Computed values

| Crystal | Space group | Method | Remark | Magnetic moment per formula unit [μB] |
|---|---|---|---|---|
| Fe3CuO | Pm-3m | BEEF-vdW | another spin order may be lower | 7.03 |
| Mn3Sn(PO4)6 | P1 | r2SCAN+U | - | 0.00 |
| Gd2MgZn | P4/mmm | GGA-PBE | - | 14.97 |
| Co2GeWO7 | Cm | GGA-PBEsol | another spin order may be lower | 6.00 |
| cubic perovskite cesium cadmium fluoride | - | PBE0 | - | 0.00 |
| Rb3Ba2RhO6 | C2/m | r2SCAN meta-GGA | - | 2.00 |
| Mn6CN2 | P-31m | optPBE-vdW | other calculations of this phase find no net moment | 10.58 |
| Cu2MgTe2 | P-3m1 | r2SCAN meta-GGA | - | 0.00 |
| Hg2MoO4·H2O | P2_1 | r2SCAN meta-GGA | - | 0.00 |
| VWSi2 | Immm | r2SCAN meta-GGA | - | 0.00 |
| InGaMoO6 | P321 | r2SCAN meta-GGA | - | 0.00 |
| zinc tin nitride | P-4m2 | r2SCAN+rVV10 | - | 0.00 |
| Rb3Cu2NiF9 | C2 | r2SCAN+U | - | 0.00 |
| V3Hg | Pm-3n | HISS | another spin order may be lower | 6.00 |
| TlAg2SnBr8 | P-1 | r2SCAN+rVV10 | - | 0.00 |
| MgInCrO4 | P4_122 | r2SCAN+U | - | 0.00 |